DFT results

- CaYPd$_{4}$Si$_{2}$P$_{2}$ (P4mm), uniaxial [110] strain of +3%, laterally clamped: SG4 reflectance (589 nm) 47.18 %, refractive index at 589 nm 2.692, extinction coefficient at 589 nm 2.599, refractive index at 193 nm 1.839, extinction coefficient at 193 nm 1.754
- strontium mercury germanide Sr$_{2}$HgGe (P4/mmm), P4/mmm-type order, 67% pairs of dissimilar atoms: r2SCAN meta-GGA (remark: doubtful) reflectance (589 nm) 52.17 %, refractive index at 589 nm 1.863, extinction coefficient at 589 nm 2.717, extinction coefficient at 193 nm 1.621
- TiPt2Se6 (C2/m): r2SCAN+D3(BJ) reflectance (589 nm) 44.40 %, refractive index at 589 nm 4.015, extinction coefficient at 589 nm 1.932, refractive index at 193 nm 1.741, extinction coefficient at 193 nm 1.461
- trirutile ZnTa$_{2}$O$_{6}$: HSE06+BSE reflectance (589 nm) 16.87 %, refractive index at 589 nm 2.394
- calcium ruthenium oxide Ca$_{2}$RuO$_{4}$ (Cmce), at a pressure of 8 GPa: DFT (PBEsol) (remark: doubtful) reflectance (589 nm) 13.09 %, refractive index at 589 nm 2.132, extinction coefficient at 589 nm 0.043, refractive index at 193 nm 2.362
- intermetallic ScTiCu$_{4}$Ga$_{2}$ (P4/mmm): r2SCAN meta-GGA reflectance (589 nm) 62.95 %, refractive index at 589 nm 2.547, extinction coefficient at 589 nm 3.862, refractive index at 193 nm 1.285, extinction coefficient at 193 nm 2.529
- intermetallic YPd$_{2}$Pb$_{2}$ (I4/mmm): r2SCAN meta-GGA reflectance (589 nm) 45.36 %, refractive index at 589 nm 2.580, extinction coefficient at 589 nm 2.464, refractive index at 193 nm 1.145, extinction coefficient at 193 nm 2.147
- KCO$_{2}$H (Cmcm), (100) in-plane biaxial strain of +2%: r2SCANh reflectance (589 nm) 4.088 %, refractive index at 589 nm 1.507, extinction coefficient at 589 nm 0.000, refractive index at 193 nm 1.746, extinction coefficient at 193 nm 0.007